- MgNi2TeO6 (P21/c, no. 14): r2SCAN+U C11 330 GPa, C12 110 GPa, C13 76.0 GPa, C22 297 GPa, C23 96.6 GPa, C33 179 GPa
- orthorhombic AuSn4(001) on a cubic MgCu2(100) substrate: r2SCAN+rVV10 work per unit area to separate the interface into two free surfaces 2.08 J/m², minimum interfacial distance 2.57 Å, Φ(AuSn4) − Φ(MgCu2) -0.02 eV
- C13H8BrNO3S (P-1, no. 2): r2SCAN + SOC band gap Eg including spin-orbit coupling (r2SCAN) 1.92 eV
- LaGd(PO4)2 (I-4m2, no. 119), Mössbauer hyperfine parameters of 155Gd: r²SCAN Gd IS (vs. SmPd3 source) 0.64 mm/s, nuclear quadrupole coupling constant of gadolinium -4.89 mm/s, Gd-site Vzz -11.1 ×10²¹ V/m², Gd quadrupolar asymmetry parameter ηQ 0.00
- LaMgNi2 (Pnma): r²SCAN La 5d partial density of states at the Fermi level per eV per La atom 0.68, La 4f partial density of states at the Fermi level per eV per La atom 0.080, Ni 3d partial density of states at the Fermi level per eV per Ni atom 0.52
- Sr3Pd2Sb4 (C2/m, no. 12): r2SCAN+rVV10 average QTAIM charge of Sr 1.37 e, average QTAIM charge of Pd -0.61 e, average QTAIM charge of Sb -0.72 e
- Nb4O5 (P42/nmc, no. 137), neutral vacancy on the niobium sublattice, Nb-rich: r²SCAN formation energy without structural relaxation 5.80 eV, net moment change 1 μB
- Fe2OF3 (Amm2, no. 38): HSE06 largest unsigned sphere-projected magnetic moment among iron sites 3.97 μB, largest unsigned sphere-projected magnetic moment among oxygen sites 0.27 μB
- Tl2TiGe3O9 (P63/m, no. 176): r²SCAN phonon cut-off frequency ν_max 940 cm-1
- V2CoIr5 (Pbam): r²SCAN formation energy from the elements -0.46 eV atom⁻¹
- Ca2ZrPt3Ge4 (P-4m2, no. 115): r²SCAN bare Drude plasma energy 3.61 eV, smallest eigenvalue of the unscreened plasma frequency tensor 1.84 eV, lowest plasmon energy 15.06 eV, solar absorptance at zero transmittance 44 %, fraction of daylight transmitted by a 10-nm-thick film 26 %, energy width ΔE of the hyperbolic window 0.00 eV
- Rb2CdPuS4 (P2/m): r2SCAN+rVV10 shortest Pu–S bond length 2.69 Å, shortest Cd–S bond length 2.75 Å, shortest Rb–S bond length 3.24 Å
- Sc2NiAs (Amm2, no. 38), (001) in-plane biaxial strain of -1%: PBEsol lowest optical-branch frequency at the BZ center (negative for an imaginary mode) 134.9 cm-1
- CrV6Sb3O24 (R3, no. 146): HSE06 largest unsigned sphere-projected magnetic moment among chromium sites 2.38 μB
- ordered Ba0.25Sr0.75ZrSe3 (Pm, no. 6): r2SCAN+rVV10 bulk/shear modulus ratio 1.78, P-wave velocity VP 4.09 km/s, shear sound velocity 2.32 km/s, Debye sound velocity vD 2.58 km/s, Debye characteristic temperature 259 K, lower limit of lattice thermal conductivity 0.55 W m-1 K-1
- InGaN2 (I-42d), Fe on Ga's site: HSE06 charge-state transition level (0/+1) referenced to the VBM 0.07 eV, charge-state transition level (0/+1) under the CBM 1.43 eV
- La5Zn4In (P4/mmm, no. 123): r²SCAN indium 5s occupation number per atom 1.2, occupied In 5s band center relative to the Fermi level -5.24 eV, indium 5p occupation number per atom 2.0, occupied In 5p band center relative to the Fermi level -1.41 eV
- Dy3ReO7 (C2221, no. 20): r²SCAN K0 161 GPa
- Ag2TaF8 (C2/m, no. 12): r2SCAN+rVV10 DOS at the Fermi level (SOC included) 0.11 per eV per atom
- YTa3N6 (P21/m), electrons: HSE06 + SOC thermoelectric power at 900 K and a carrier density of 1e+18 cm⁻³ -596 μV/K, thermoelectric power at 900 K and a carrier density of 1e+19 cm⁻³ -400 μV/K, thermoelectric power at 900 K and a carrier density of 1e+20 cm⁻³ -208 μV/K, thermoelectric power at 900 K and a carrier density of 1e+21 cm⁻³ -48 μV/K
- orthorhombic Ti6Ge5(110) on a cubic YZn(110) substrate: r2SCAN+rVV10 work per unit area to separate the interface into two free surfaces 2.49 J/m², minimum interfacial distance 2.49 Å, Φ(Ti6Ge5) − Φ(YZn) 1.17 eV
- Zr2Ni2Pd (P4/mbm): r²SCAN reflectance dip wavelength 510 nm, reflectance R(λ_dip) 49 %
- FeNiRh2 (I4/mmm, no. 139): r²SCAN average QTAIM charge of Fe 0.71 e, average QTAIM charge of Ni 0.15 e, average QTAIM charge of Rh -0.43 e
- Ba5PtAs2O (Cmc21, no. 36): r2SCAN+rVV10 hole effective mass along c 0.66 m_e, mh* (∥ b) 0.90 m_e, a-axis hole mass mh,a 0.97 m_e
- Zr2Ag2Al (Cmmm, no. 65): r²SCAN Ag–Ag nearest-neighbor distance 2.81 Å, shortest Zr–Al bond length 2.94 Å
- Ca3CuAg3 (C2/m): r²SCAN unscreened plasma frequency 4.03 eV, Fermi-surface rms average of vF 5.58 ×10⁵ m/s, interconnect figure of merit ρλ 18.6 ×10⁻¹⁶ Ω m², ωp,min 3.41 eV, largest principal plasma frequency 4.74 eV, product of bulk resistivity and mean free path (ρ0λ) along the optimal axis 15.5 ×10⁻¹⁶ Ω m²
- Sc4PdPt3 (P4/mmm, no. 123): r²SCAN shear modulus of elasticity 44.4 GPa, elastic modulus (E) 121 GPa, Poisson coefficient 0.36, mass density 10.2 g/cm^3, bulk modulus −V(∂P/∂V) 144 GPa, A^U 0.19
- Co3Ga7 (Im-3m): r²SCAN mean Co Bader volume 13.5 Å3, mean Ga Bader volume 15.2 Å3
- Ra2NiF6 (I4/mmm, no. 139): r2SCAN+U cell volume per atom 15.8 Å3/atom
- C4H10N8NiS2 (C2/c, no. 15): r2SCAN + SOC spin splitting ΔEVB 0.00 meV, k-linear spin-splitting coefficient of the valence band 0.00 eV Å, spin-splitting energy ΔE (CB) 0.00 meV, spin-splitting coefficient αCB 0.00 eV Å
- Mg3O2Se (Immm): r2SCAN+D3(BJ) theoretical bandgap energy 1.72 eV
- Ti4Ru5Ga(1 1 0) surface (P4/mmm, no. 123), 4.3 Å thick film: HSE06 E_vac − EF 4.51 eV